Simulation summary

compound  symmetry  functional  result
NiCuIn4  I4/mcm  r2SCAN  distance to the convex hull 63 meV per atom; cohesive energy of the solid 3.10 eV atom⁻¹; N(E_F) 0.36 per eV per atom; Sommerfeld constant without mass enhancement 5.10 mJ/(mol K²); mass per unit volume 8.33 g/cm3
La6Zn2C  P21/c  r2SCAN  distance to the convex hull 32 meV per atom; cohesive energy of the solid 4.00 eV atom⁻¹; N(E_F) 0.76 per eV per atom; Sommerfeld constant without mass enhancement 16.20 mJ/(mol K²); mass per unit volume 6.00 g/cm3
Ra₂Os₇O₁₈  No. 2  r2SCAN  distance to the convex hull 0.0 meV per atom; cohesive energy of the solid 5.56 eV atom⁻¹; N(E_F) 0.31 per eV per atom; Sommerfeld constant without mass enhancement 19.7 mJ/(mol K²); mass per unit volume 10.23 g/cm3; energy of formation including the spin-orbit interaction -1.461 eV atom⁻¹
Sc₆GeAs₃S₂  No. 12  r2SCAN  distance to the convex hull 13 meV per atom; cohesive energy of the solid 5.22 eV atom⁻¹; N(E_F) 0.21 per eV per atom; Sommerfeld constant without mass enhancement 5.9 mJ/(mol K²); mass per unit volume 4.43 g/cm3
half-Heusler MnAuSb  -  r2SCAN  distance to the convex hull 35 meV per atom; cohesive energy of the solid 3.26 eV atom⁻¹; N(E_F) 0.06 per eV per atom; Sommerfeld constant without mass enhancement 0.45 mJ/(mol K²); mass per unit volume 9.40 g/cm3; energy of formation including the spin-orbit interaction -0.218 eV atom⁻¹
Nb6ZnSn  Cmmm  r2SCAN  distance to the convex hull 54 meV per atom; cohesive energy of the solid 5.52 eV atom⁻¹; N(E_F) 0.63 per eV per atom; Sommerfeld constant without mass enhancement 11.92 mJ/(mol K²); mass per unit volume 8.63 g/cm3; energy of formation including the spin-orbit interaction -0.107 eV atom⁻¹
PbFCl-type ZrOS  -  r2SCAN  298.15 K entropy 58.95 J/(mol K)
TaRhAu₂  No. 51  r2SCAN  distance to the convex hull 45 meV per atom; cohesive energy of the solid 5.31 eV atom⁻¹; N(E_F) 0.29 per eV per atom; Sommerfeld constant without mass enhancement 2.72 mJ/(mol K²); mass per unit volume 16.78 g/cm3; energy of formation including the spin-orbit interaction -0.262 eV atom⁻¹
monoclinic NiCo₂Se₄  -  PBEsol+DMFT  electronic specific heat coefficient 14.714 mJ/(mol K²)
orthorhombic Ta₃N₅  -  r²SCAN, harmonic, at constant volume  lattice specific heat at 298 K in the harmonic approximation (r2SCAN) 143.2 J/(mol K)
Pd2SO  Fmmm  r2SCAN  mean linear thermal expansivity at room temperature 5.259 10⁻⁶/K; Gruneisen gamma at room temperature 0.852; molar heat capacity at constant pressure and 300 K 85.00 J/(mol K); 298.15 K entropy 100.68 J/(mol K)
LaY₂In  No. 71  r2SCAN  distance to the convex hull 73 meV per atom; cohesive energy of the solid 3.95 eV atom⁻¹; N(E_F) 1.13 per eV per atom; Sommerfeld constant without mass enhancement 10.68 mJ/(mol K²); mass per unit volume 5.59 g/cm3
Ru₂Zn₆Ga  No. 12  r2SCAN  distance to the convex hull 83 meV per atom; cohesive energy of the solid 2.83 eV atom⁻¹; N(E_F) 0.29 per eV per atom; Sommerfeld constant without mass enhancement 6.03 mJ/(mol K²); mass per unit volume 8.91 g/cm3
YTiO₃  No. 9  r²SCAN+U  vibrational contribution to the entropy at 50 K 4.0 J/(mol K); vibrational contribution to the entropy at 100 K 18.5 J/(mol K); vibrational contribution to the entropy at 200 K 57.0 J/(mol K); vibrational contribution to the entropy at 298 K 92.0 J/(mol K); vibrational contribution to the entropy at 600 K 168.0 J/(mol K); vibrational contribution to the entropy at 1000 K 229.0 J/(mol K)
RuAg₃Co₂  No. 156  PBEsol+DMFT  electronic specific heat coefficient 61.32 mJ/(mol K²)
LaCu₂Ge₂  No. 139  r2SCAN  distance to the convex hull 0.0 meV per atom; cohesive energy of the solid 4.50 eV atom⁻¹; N(E_F) 0.29 per eV per atom; Sommerfeld constant without mass enhancement 3.40 mJ/(mol K²); mass per unit volume 7.55 g/cm3